Calculated properties

Q: What does r2SCAN+rVV10 with HSE06 band edges give for a Cr(110) coating on B-type pentoxide-type Ta$_{2}$O$_{5}$(100)?
A: The electron barrier is 0.930 eV.

Task: estimate the optB88-vdW result for Cu$_{4}$Zn$_{2}$Si$_{2}$SeS$_{7}$ [Pm, no. 6] (remark: doubtful: it includes the strain energy of another functional's geometry).
Answer: formation energy -0.64 eV per atom